Simulation summary

tetragonal barium scandium lithium oxide (Ba2ScLiO4) (space group P4/mmm, #123) by MACE-MPA-0 (machine-learned potential) -> unit cell volume 141.1 Å³, number of atoms in the cell 8
orthorhombic Fr2LuAgI3Br3 (space group Fmm2, #42) by GGA-PBEsol -> unit cell volume 1502 Å³, number of atoms in the cell 40
MoRh2Cu (space group P63/mmc) by r2SCAN meta-GGA -> unit cell volume 110.3 Å³, number of atoms in the cell 8
trigonal rubidium plutonium tin bromide (RbPuSnBr6) (space group P312, #149) by r²SCAN+U -> conventional cell volume 370.3 Å³, number of formula units Z 1, volume per atom 41.14 Å³
rhombohedral niobium carbide (Nb3C2) (space group R-3c, #167) by r2SCAN meta-GGA -> conventional cell volume (hexagonal axes) 390.6 Å³, number of formula units Z 6
orthorhombic intermetallic V2RhPt5 (space group Amm2, #38) by r2SCAN meta-GGA -> cell volume 232.0 Å³, number of formula units Z 2, volume per atom 14.50 Å³
orthorhombic Cd3SSeTe (space group Imm2, #44) by DFT-LDA -> conventional cell volume (12 atoms) 336.6 Å³, volume per atom 28.05 Å³
tetragonal ThB4C2 (space group I4/mmm, #139) by r2SCAN meta-GGA -> unit cell volume (Z = 2) 122.1 Å³